Task: estimate the BEEF-vdW result for a 2D slab of SnAsSe3.
Answer: enthalpy of formation -0.16 eV per atom

Task: estimate the r²SCAN result for LuCN2F (Cmcm).
Answer: enthalpy of formation -1.86 eV per atom

Q: What does r²SCAN give for Mo6SbS8 (R-3)?
A: The enthalpy of formation is -0.70 eV per atom.

Q: What does r²SCAN give for HfFeCoSi2 (I-4m2)?
A: The enthalpy of formation is -0.58 eV per atom.

Q: What does PBEsol+D3(BJ) give for MgK2ZnH4F2 (I4/mmm)?
A: The enthalpy of formation is -1.15 eV per atom.

Q: What does r²SCAN give for Ni6RhGa (C2/m)?
A: The enthalpy of formation is -0.11 eV per atom.

Q: What does SCAN give for Nb3Se2 (I4/mmm) (remark: doubtful: it includes the strain energy of another functional's geometry)?
A: The enthalpy of formation is -0.66 eV per atom.

Q: What does r²SCAN give for Sr6MgPd (Amm2)?
A: The enthalpy of formation is -0.14 eV per atom.